Computed values

r2SCAN meta-GGA run on La2CoC in Immm finished: maximum local moment m_max = 0.44 Bohr magnetons, magnetization = 0.00 T, absolute value of the spin polarization at E_F = 0.00 %, magnetic energy difference ΔE = E_other − E_FM (lowest-energy other order) = -42 meV per magnetic atom
r2SCAN meta-GGA run on LaPdAs in P63/mmc (remark: may be too low, without LO-TO splitting) finished: max. phonon frequency = 229 cm^-1
LDA+U run on Ag2CrS2F in P-3m1, spins up-up-down-down finished: max. atomic spin moment m_s = 2.941 Bohr magnetons, energy relative to the ferromagnetically initialized state = 51.23 meV per Cr atom
r2SCAN meta-GGA run on Zn4MgCa2Ba in R-3m finished: bare conduction-electron plasma energy E_p = 2.68 eV, lowest of the three principal unscreened plasma energies = 2.61 eV, lowest plasmon energy ħω_pl = 9.87 eV, plasmonic figure of merit −ε′/ε″ at 633 nm = 0.83, total solar absorptance of an opaque surface = 33 %, visible light transmittance of a 10 nm film = 36 %